Within r2SCAN meta-GGA, a monoclinic Cu2ZnSiS4(010) slab [Pc, no. 7] (top layer CuZnS2, then SiS) is found to have a calculated electronic band gap of the surface of 2.02 eV.
Within r2SCAN meta-GGA, the (100) surface of CsNdP4O12 [P21] (ending in O over O and P) (remark: 4f levels left out) is found to have a calculated electronic band gap of the surface of 5.13 eV.